Within r²SCAN, Zr3Au2C2 (space group R-3m) is found to have a volume of the unit cell (hexagonal axes, Z = 3) of 341.5 Å³. Within r²SCAN, Pd3InSn2Sb6 (space group R-3) is found to have a cell volume V (hexagonal axes, Z = 3) of 893.1 Å³. CdInAsTe (space group R3m) was studied in r²SCAN, where its volume of the unit cell (hexagonal axes, Z = 3) equals 380.1 Å³. Within r2SCAN+rVV10, Nb3Mo3SnSi (space group R3) is found to have a conventional cell volume (hexagonal axes, 24 atoms) of 393.4 Å³ and a volume per atom of 16.39 Å³. Within CHGNet 0.3.0 (machine-learned potential), K2CuC2O6 (space group Fdd2) is found to have a unit cell volume of 1322 Å³, a number of atoms in the cell of 88 and a volume per atom of 15.02 Å³. Sr2Pd3Al5 (space group Ibam) was studied in r²SCAN, where its unit cell volume (40 atoms) equals 809.6 Å³. InGaP6O18 (space group P1) was studied in MACE-MPA-0+D3(BJ) (machine-learned potential), where its cell volume equals 332.6 Å³ and its number of atoms in the cell equals 26. Within SevenNet-l3i5+D3(BJ) (machine-learned potential), alpha-TeO2 is found to have a cell volume (Z = 4) of 175.8 Å³. CBr4 (space group I-42m) was studied in r2SCAN+rVV10, where its cell volume (10 atoms) equals 290.9 Å³. Sc2Ge2Se2S3 (space group P3m1) was studied in rev-vdW-DF2, where its conventional cell volume (9 atoms) equals 195.5 Å³. TiRh2Li (space group P4/mmm) was studied in HSEsol, where its unit-cell volume equals 51.69 Å³ and its number of formula units Z equals 1. Within CHGNet 0.3.0 (machine-learned potential), NiAs-type FeTe is found to have a unit cell volume (Z = 2) of 73.57 Å³.